rhombohedral Y3Co7Au2 (R-3m) by hybrid DFT (HSE06) (remark: another spin order may be lower) -> magnetic moment 12.03 μB per formula unit
monoclinic ZrCu (Cm) by DFT (r2SCAN) (remark: the magnetic order is undecided) -> magnetic moment 0.09 μB per formula unit
AcSn2Br7 (Pmn21) by r2SCAN+rVV10 -> magnetic moment 0.00 μB per formula unit
tetragonal Sc2HfTiRu2Co2 (P4mm) by DFT (r2SCAN) (remark: another spin order may be lower) -> magnetic moment 0.82 μB per formula unit
tetragonal Lu2Ni3MnGe4 (P-4m2) by DFT-PBEsol (remark: doubtful; another spin order may be lower) -> magnetic moment 1.70 μB per formula unit
hexagonal ScZrTiB6 (P-6m2) by DFT (r2SCAN) -> magnetic moment 0.00 μB per formula unit
SrHgSn (P63mc) by r2SCANh -> magnetic moment 0.00 μB per formula unit
ZnMnO2 (P-4m2) by r2SCAN+U -> magnetic moment 0.00 μB per formula unit
monoclinic ZrTiSe4 (P2/m) by r2SCAN+rVV10 -> magnetic moment 0.00 μB per formula unit
orthorhombic CrB3O6 (Fdd2) by DFT-PBE -> magnetic moment 0.00 μB per formula unit
tetragonal CuZnFe2S4 (I-42m) by DFT (r2SCAN) -> magnetic moment 0.00 μB per formula unit
hexagonal Zr2HgC (P6_3/mmc) by DFT (r2SCAN) -> magnetic moment 0.00 μB per formula unit
orthorhombic ZrSbAs (Pnnm) by DFT (r2SCAN) -> magnetic moment 0.00 μB per formula unit
tetragonal Sr2NiRuO6 (I4/m) by r2SCAN+U -> magnetic moment 4.0 μB per formula unit
Li2ErYTe4 (R-3m) by r2SCAN+rVV10 (remark: 4f moments left out) -> magnetic moment 0.00 μB per formula unit
CoPtNiGa (P4/nmm) by DFT (r2SCAN) (remark: another spin order may be lower) -> magnetic moment 2.23 μB per formula unit
tetragonal UNiSn5 (P4/mmm) by DFT-PBEsol (remark: another spin order may be lower) -> magnetic moment 2.29 μB per formula unit
tetragonal Li2AlBS4 (I-4) by DFT (r2SCAN) -> magnetic moment 0.00 μB per formula unit
Sc3InSe4 (Pm) by r2SCAN+rVV10 -> magnetic moment 0.00 μB per formula unit
orthorhombic RbAuNpTe3 (Cmcm) by r2SCAN+rVV10 -> magnetic moment 0.00 μB per formula unit
monoclinic CuMnOF3 (P2_1) by PBE+U -> magnetic moment 0.00 μB per formula unit
tetragonal CrNbVO6 (P4_2nm) by r2SCAN+U -> magnetic moment 4.00 μB per formula unit
monoclinic AgBr2 (C2/m) by DFT (LDA) -> magnetic moment 0.00 μB per formula unit
monoclinic SnGeO4 (P2/c) by r2SCAN+rVV10 -> magnetic moment 0.00 μB per formula unit
cubic YbLuMg2 (Fm-3m) by DFT (r2SCAN) -> magnetic moment 0.00 μB per formula unit
HoNiSn (Pnma) by DFT (r2SCAN) (remark: 4f moments left out) -> magnetic moment 0.00 μB per formula unit
monoclinic GaTi3O6 (C2/m) by r2SCAN+U -> magnetic moment 0.00 μB per formula unit
rhombohedral NaFe2IO6 (R3) by MVS -> magnetic moment 0.00 μB per formula unit
orthorhombic Tl2CuVSe4 (Pmn2_1) by r2SCAN+rVV10 -> magnetic moment 0.00 μB per formula unit
eta-Mn3N2 (I4/mmm) by AM05 -> magnetic moment 0.00 μB per formula unit
monoclinic K3Bi2TiTe6 (C2/m) by r2SCAN+rVV10 -> magnetic moment 1.00 μB per formula unit
cubic NbRhCo4 (F-43m) by DFT (r2SCAN) -> magnetic moment 7.24 μB per formula unit